When cubic SrF2 [Fm-3m] is calculated with HSEsol, the computed band gap is 8.99 eV.